DFT results

YCo5 (P6/mmm), -2% uniaxial strain along [11-20] by SevenNet-0 (machine-learned potential) -> strain-induced change in total energy 2.040 meV/atom, σ (uniaxial, tension positive) -2.367 GPa
Ga5PAs4 (I-4m2), biaxially strained by +1.6% in the (001) plane by r²SCAN -> strain-induced change in total energy 4.432 meV/atom, ⟨σ∥⟩ (tension positive) 1.955 GPa
SrPdBr6 (R-3), uniaxial [1-100] strain of +2% by LDA -> strain-induced change in total energy 0.706 meV/atom, σ (uniaxial, tension positive) 0.382 GPa
Cd2Zn3S2Se3 (Imm2), -2.25% [010] uniaxial strain, lateral dimensions fixed by MACE-MPA-0 (machine-learned potential) -> strain-induced change in total energy 3.537 meV/atom, σ (uniaxial, tension positive) -2.092 GPa